[DFT-PBEsol] Cu4Hg2Si2Te7S (P1): Cu2HgSiS4–Cu2HgSiTe4 mixing energy (Pmn21 endmembers as reference) = 13.26 meV per atom